Simulation summary

According to r2SCAN, Pt5Mg3O12 [Cmmm] has a volume of the unit cell (Z = 2) of 445.2 Å³.
At the r2SCAN level, GaPt2TiCa [I-4m2] shows a volume of the unit cell of 191.2 Å³, a number of atoms in the cell of 10 and a volume per atom of 19.12 Å³.
According to r2SCAN, Ag2Sc5 [Ibam] has a volume of the unit cell (28 atoms) of 623.6 Å³ and a volume per atom of 22.27 Å³.
According to SevenNet-l3i5 (machine-learned potential), InCl [Cmcm] has a volume of the unit cell (Z = 4) of 246.8 Å³.
At the r2SCAN-L level, Sn2GeC5 [P3m1] shows a volume of the unit cell (8 atoms) of 102.3 Å³.
According to r2SCAN+rVV10, CuYTl2Te3 [P6_3/mmc] has a volume of the unit cell of 436.7 Å³ and a number of formula units Z of 2.
At the r2SCAN+rVV10 level, SrRbF3 [R3c] shows a volume of the unit cell (hexagonal axes) of 598.8 Å³ and a number of formula units Z of 6.
At the PBEsol level, ZrHfSr2O6 [P4mm] shows a volume of the unit cell of 139.8 Å³ and a number of atoms in the cell of 10.
At the PBEsol level, ScBAs2 [Amm2] shows a volume of the unit cell of 554.8 Å³, a number of atoms in the cell of 32 and a volume per atom of 17.34 Å³.
At the r2SCAN+U+rVV10 level, CuGeO3 [C2/m] shows a volume of the unit cell (60 atoms) of 738.0 Å³.
At the r2SCAN level, InGaP2 [Pmn21] shows a volume of the unit cell of 182.9 Å³ and a number of formula units Z of 2.
At the r2SCAN+rVV10 level, AlTeBr [P6_3mc] shows a volume of the unit cell (6 atoms) of 194.8 Å³.
According to PET-MAD-S 1.6 (machine-learned potential), rutile TiO2 [P42/mnm] has a volume of the unit cell (Z = 2) of 62.39 Å³.
According to r2SCAN, B8 MgTe has a volume of the unit cell (4 atoms) of 105.3 Å³ and a volume per atom of 26.33 Å³.
According to PBEsol, Sn3GeO8 [Immm] has a volume of the unit cell (24 atoms) of 274.8 Å³.
According to PBE, CdPbSe2 [P3m1] has a volume of the unit cell (4 atoms) of 140.4 Å³.